Simulation summary

Compound & Space group & Theory & Optical reflectivity R at 450 nm [%] & Optical reflectivity R at 550 nm [%] & Optical reflectivity R at 633 nm [%] & Optical reflectivity R at 650 nm [%] \\
\hline
SnPdMg & P6̄2m & r2SCAN & 57 & 58 & 56 & 54 \\
Ni₂S & C2/c & r2SCAN & 43 & 51 & 51 & 51 \\
NbPt6Al & P4/mmm & r2SCAN & 63 & 59 & 57 & 57 \\
W₂O₈P & P2₁2₁2₁ & r2SCAN+U & 7 & 16 & 14 & 23 \\
Y2Pd2Ge & C2/c & r2SCAN & 44 & 50 & 52 & 53 \\
IrLa₂Si₃ & Fmmm & r2SCAN & 46 & 48 & 48 & 47 \\
Sc₂AsTe & P6₃/mmc & r2SCAN & 35 & 34 & 36 & 37 \\
In₃La₂ & Fdd2 & r2SCAN & 53 & 51 & 55 & 56 \\
AgMg₁₁Sr & C2/m & r2SCAN & 82 & 82 & 81 & 81 \\
YbAgGe & P-62m & r2SCAN & 46 & 43 & 44 & 43 \\
La₆C₂NSe₃ & C2/m & r2SCAN & 26 & 22 & 23 & 24 \\
ScV2Al4 & I4/mmm & r2SCAN & 48 & 57 & 52 & 53 \\
Fe₃W & Immm & r2SCAN & 55 & 57 & 57 & 58 \\
Al₃Cu₈Y₃ & Immm & r2SCAN & 53 & 61 & 68 & 68 \\
SnIr₃Sr₂ & R3̄m & r2SCAN & 56 & 63 & 68 & 69 \\
AlPtRhMg & F4̄3m & r2SCAN & 39 & 52 & 56 & 55 \\
Al₂Sr₃Ge₂ & C2/m & r2SCAN & 43 & 42 & 41 & 41 \\
Y₆Sb₃PSe₂ & C2/m & r2SCAN+rVV10 & 35 & 31 & 31 & 31 \\
Th2Al2Se & R-3m & r2SCAN+rVV10 & 49 & 47 & 51 & 53 \\
Sc3AgGa2 & P4/mmm & r2SCAN & 50 & 56 & 59 & 59 \\
SnGa₂Zn₂ & I4/mmm & r2SCAN & 83 & 84 & 83 & 83 \\
La₂Ge₃ & Immm & r2SCAN & 53 & 54 & 56 & 57 \\
BaSrCuAl & R3m & r2SCAN+rVV10 & 58 & 65 & 67 & 67 \\
ZnY₂Si₂ & P4/mbm & r2SCAN & 50 & 49 & 45 & 45 \\
AuAgCu₂Pd & C2/m & r2SCAN & 54 & 60 & 64 & 64 \\
In₂NiMg₈ & Immm & r2SCAN & 76 & 74 & 73 & 72 \\
Pt12ZnSb3 & P4/mmm & r2SCAN & 62 & 62 & 56 & 56 \\
AcS & Fm3̄m & r2SCAN+rVV10 & 22 & 69 & 80 & 82 \\
Ga₂MgCa₃ & P4/mmm & r2SCAN & 58 & 65 & 63 & 64 \\
AgInGaSn & Pmm2 & r2SCAN & 83 & 82 & 84 & 84 \\
Pt₃RuLa₂Si₄ & P4̄m2 & r2SCAN & 44 & 46 & 49 & 50 \\
Zr₇Te & Fm3̄m & r2SCAN & 57 & 54 & 57 & 58 \\